Calculated properties

Pd2Ga in Pnma by DFT-r2SCAN => E_above_hull 0.0 meV per atom, cohesive energy per atom 4.32 eV per atom, DOS at the Fermi level 0.40 per eV per atom, band-structure Sommerfeld coefficient γ_band 2.82 mJ/(mol K²), volumetric mass density 10.71 g/cm³